Hf3Pt on amorphous ZrO2 by r2SCAN with HSE06 band edges (remark: a learned potential made the glass; doubtful) → hole barrier 4.24 eV
La2YTe3 in P-62m by r2SCAN meta-GGA → density 6.25 g/cm³, cohesive energy 4.80 eV/atom, states at Fermi level 0.299 per eV per atom
Au(111) on a wurtzite-type ZnO(11$\bar{2}$0) substrate by r2SCAN+rVV10 (remark: this method failed a lab check: a work of adhesion's change between two substrates) → work of separation 0.98 J/m², work of adhesion (at most twice the metal's surface energy) 0.98 J/m², contact angle 102 degrees
tetragonal La$_2$Ni$_2$In in P4/mbm, tetragonal by r2SCAN meta-GGA → mean Bader basin volume (La) 22.6 Å³, mean Bader basin volume (Ni) 19.7 Å³, mean Bader basin volume (In) 28.3 Å³